Simulation summary

formula, symmetry, system, method, remark, result
BaAu2GaSn, I-4m2, -, r2SCAN meta-GGA, -, energy above the convex hull 43 meV/atom; atomization energy per atom 3.59 eV/atom; density of states at the Fermi level 0.46 per eV per atom; γ_bare 5.45 mJ/(mol K²); theoretical density 9.61 g/cm³; SOC-corrected formation energy -0.604 eV/atom
CrCo2, C2/m, same cell size and shape as CrRh2, PBEsol+DMFT, -, coefficient of the T-linear term in the electronic heat capacity 50.61 mJ/(mol K²)
Sr2Sc4As3O2, I4/mmm, -, r2SCAN meta-GGA, -, energy above the convex hull 27 meV/atom; atomization energy per atom 5.15 eV/atom; density of states at the Fermi level 0.39 per eV per atom; γ_bare 10.1 mJ/(mol K²); theoretical density 4.63 g/cm³
MgAg2Au9, P4/mmm, -, r2SCAN meta-GGA, -, energy above the convex hull 1 meV/atom; atomization energy per atom 3.36 eV/atom; density of states at the Fermi level 0.27 per eV per atom; γ_bare 7.6 mJ/(mol K²); theoretical density 16.04 g/cm³; SOC-corrected formation energy -0.177 eV/atom
Y3Al5, Pnma, -, r2SCAN meta-GGA, -, energy above the convex hull 48 meV/atom; atomization energy per atom 4.30 eV/atom; density of states at the Fermi level 0.52 per eV per atom; γ_bare 9.76 mJ/(mol K²); theoretical density 3.78 g/cm³
TiCo2Al2, I4/mmm, at 2 gigapascals, PBEsol+DMFT, -, coefficient of the T-linear term in the electronic heat capacity 33.340 mJ/(mol K²)
Na2Sb4O7, C2/c, -, r2SCAN meta-GGA, -, S_vib(50 K) 40 J/(mol K); S_vib(100 K) 109 J/(mol K); S_vib(200 K) 233 J/(mol K); S_vib(298 K) 330 J/(mol K); S_vib(600 K) 532 J/(mol K); S_vib(1000 K) 692 J/(mol K)
FeNb2S6, Cm, "Cm site ordering, fraction of unlike pairs = 56%", PBEsol+DMFT, -, coefficient of the T-linear term in the electronic heat capacity 16.065 mJ/(mol K²)
ZrNiSn, P63mc, -, PBEsol+DMFT, -, coefficient of the T-linear term in the electronic heat capacity 1.782 mJ/(mol K²)
Bi4Ti3O12, I-43d, -, "r²SCAN+U, harmonic", -, first phononic bandgap edge ratio f_upper/f_lower from r2SCAN+U (1 when there is no gap) 1.39; zero-point energy (r2SCAN+U) 60.7 meV/atom; lattice vibrational entropy at 298 K from r²SCAN+U harmonic phonons 471 J/(mol K)
La4IrPtAg2, P2/m, -, r2SCAN meta-GGA, -, energy above the convex hull 63 meV/atom; atomization energy per atom 4.92 eV/atom; density of states at the Fermi level 0.71 per eV per atom; γ_bare 13.36 mJ/(mol K²); theoretical density 8.25 g/cm³; SOC-corrected formation energy -0.617 eV/atom
Hf2Cr3Fe, R-3m, -, PBEsol+DMFT, -, coefficient of the T-linear term in the electronic heat capacity 21.384 mJ/(mol K²)
BaLa2Co, R-3m, -, PBEsol+DMFT, -, coefficient of the T-linear term in the electronic heat capacity 7.624 mJ/(mol K²)
Bi2MnS4, Fd-3m, -, r²SCAN+rVV10, -, S_vib(50 K) 41.3 J/(mol K); S_vib(100 K) 100.8 J/(mol K); S_vib(200 K) 195.3 J/(mol K); S_vib(298 K) 259.0 J/(mol K); S_vib(600 K) 376.6 J/(mol K); S_vib(1000 K) 465.5 J/(mol K)
V3Co, Pm-3n, -, PBEsol+DMFT, -, coefficient of the T-linear term in the electronic heat capacity 8.424 mJ/(mol K²)
Sr2TeSe, R-3m, -, r²SCAN+rVV10, -, S_vib(50 K) 25.2 J/(mol K); S_vib(100 K) 71.2 J/(mol K); S_vib(200 K) 132.8 J/(mol K); S_vib(298 K) 171.2 J/(mol K); S_vib(600 K) 240.0 J/(mol K); S_vib(1000 K) 290.8 J/(mol K)
CaAgIn5, P4/mmm, -, r2SCAN meta-GGA, -, energy above the convex hull 26 meV/atom; atomization energy per atom 2.68 eV/atom; density of states at the Fermi level 0.45 per eV per atom; γ_bare 7.35 mJ/(mol K²); theoretical density 6.84 g/cm³
VNi2PdPt, P21/m, -, r2SCAN meta-GGA, -, energy above the convex hull 79 meV/atom; atomization energy per atom 4.99 eV/atom; density of states at the Fermi level 0.71 per eV per atom; γ_bare 8.35 mJ/(mol K²); theoretical density 12.15 g/cm³; SOC-corrected formation energy -0.238 eV/atom
PdCu4Ni2, P-1, -, PBEsol+DMFT, -, coefficient of the T-linear term in the electronic heat capacity 18.053 mJ/(mol K²)
Ti2MoNi, P4/mmm, -, PET-OMAD-S (machine-learned potential), -, lowest ω_opt(Γ) (< 0 if imaginary) 139.4 1/cm; α_V/3 (300 K) 8.916 ×10⁻⁶ K⁻¹; linear thermal expansion coefficient perpendicular to the c axis at 300 K 12.48 ×10⁻⁶ K⁻¹; linear thermal expansivity along c at 300 K 1.784 ×10⁻⁶ K⁻¹; thermodynamic Grüneisen parameter γ_th at 300 K 1.593; C_p(300 K) 94.00 J/(mol K)
Hf2TiCrN4, Imma, "Imma site ordering, fraction of unlike pairs = 62%", PBEsol+DMFT, -, coefficient of the T-linear term in the electronic heat capacity 26.096 mJ/(mol K²)
Ta4Nb3Co6, R-3m, -, r2SCAN meta-GGA, -, energy above the convex hull 63 meV/atom; atomization energy per atom 6.22 eV/atom; density of states at the Fermi level 0.92 per eV per atom; γ_bare 28.2 mJ/(mol K²); theoretical density 12.16 g/cm³; SOC-corrected formation energy -0.109 eV/atom
Sr3Co2O7, I4/mmm, -, r²SCAN+U, -, energy above the convex hull 45 meV/atom; density of states at the Fermi level 0.08 per eV per atom; γ_bare 2.2 mJ/(mol K²); theoretical density 5.52 g/cm³
Ni7Si, Fm-3m, -, r2SCAN meta-GGA, -, S_vib(50 K) 8.0 J/(mol K); S_vib(100 K) 47.2 J/(mol K); S_vib(200 K) 138.4 J/(mol K); S_vib(298 K) 207.2 J/(mol K); S_vib(600 K) 339.2 J/(mol K); S_vib(1000 K) 439.2 J/(mol K)
Co10TiAl, Imm2, -, PBEsol+DMFT, -, coefficient of the T-linear term in the electronic heat capacity 123.8 mJ/(mol K²)
"SiCaOxNy glass (Si:Ca = 66:34, O:N = 48:52)", -, -, r²SCAN+rVV10, a learned potential made the glass, S_vib(300 K) 1.74 k_B per atom; zero-point energy 94.4 meV/atom
Ag5AuF4, Cm, -, r2SCAN meta-GGA, -, isochoric heat capacity C_V at T = 50 K 92 J/(mol K); isochoric heat capacity C_V at T = 100 K 166 J/(mol K); isochoric heat capacity C_V at T = 200 K 220 J/(mol K); isochoric heat capacity C_V at T = 298 K 235 J/(mol K); isochoric heat capacity C_V at T = 600 K 246 J/(mol K); isochoric heat capacity C_V at T = 1000 K 248 J/(mol K)
VSn2PtSe8, P3m1, -1.6% uniaxial strain along [0001], PBEsol+DMFT, -, coefficient of the T-linear term in the electronic heat capacity 66.89 mJ/(mol K²)
Hg(NH2)Cl, Pmma, -, r²SCAN+rVV10, -, isochoric heat capacity C_V at T = 50 K 31.0 J/(mol K); isochoric heat capacity C_V at T = 100 K 47.5 J/(mol K); isochoric heat capacity C_V at T = 200 K 62.5 J/(mol K); isochoric heat capacity C_V at T = 298 K 73.5 J/(mol K); isochoric heat capacity C_V at T = 600 K 92.5 J/(mol K); isochoric heat capacity C_V at T = 1000 K 104.0 J/(mol K)
La2CoCu3, Pmm2, -, r2SCAN meta-GGA, -, energy above the convex hull 76 meV/atom; atomization energy per atom 4.13 eV/atom; density of states at the Fermi level 0.64 per eV per atom; γ_bare 9.00 mJ/(mol K²); theoretical density 7.13 g/cm³
In2TaO5, P-1, -, "PET-MAD, harmonic, at constant volume, on a structure that the potential relaxed and DFT didn't", -, harmonic vibrational heat capacity at T = 298 K using a machine-learning force field (MLFF) 156.0 J/(mol K)
Y2AlSi, Pmc21, -, r2SCAN meta-GGA, -, energy above the convex hull 8 meV/atom; atomization energy per atom 4.86 eV/atom; density of states at the Fermi level 0.39 per eV per atom; γ_bare 3.68 mJ/(mol K²); theoretical density 4.12 g/cm³